| crystal | space group | method | conventional cell volume [Å³] | number of atoms in the cell | volume per atom [Å³] |
|---|---|---|---|---|---|
| PtCs₂S₂ | Immm, orthorhombic | DFT (LDA) | 268.0 | 10 | 26.80 |